crystal; space group; method; result
rhombohedral Sb2Te3; R-3m; DFT (r2SCAN); net moment 0.00 μB/formula unit
manganese cobalt palladium nitride MnCo2PdN; P4mm; DFT (r2SCAN); magnetic moment 0.00 μB/formula unit